DFT results

Sr6Bi2SbP [No. 14] | r²SCAN+rVV10 shifted to the HSE06 gap | computed onset above band gap 0.18 eV | onset of direct absorption at 10 per μm 1.90 eV | direct absorption at 589 nm 18 per μm | efficiency of an ideal solar cell 0.5 μm thick by direct absorption 27.4 %
CaCd2O3 [P-3m1] | r²SCAN shifted to the HSE06 gap | computed onset above band gap 0.84 eV | onset of direct absorption at 10 per μm 3.40 eV | direct absorption at 589 nm 0.00 per μm | efficiency of an ideal solar cell 0.5 μm thick by direct absorption 4.6 %
Ca2ZnPN [No. 11] | r²SCAN shifted to the HSE06 gap | computed onset above band gap 0.73 eV | onset of direct absorption at 10 per μm 3.04 eV | direct absorption at 589 nm 0.00 per μm | efficiency of an ideal solar cell 0.5 μm thick by direct absorption 9.6 %
Fe4Te3Se [No. 1] | r²SCAN+rVV10 shifted to the HSE06 gap | computed onset above band gap 0.00 eV | onset of direct absorption at 10 per μm 1.71 eV | direct absorption at 589 nm 22 per μm | efficiency of an ideal solar cell 0.5 μm thick by direct absorption 32.0 %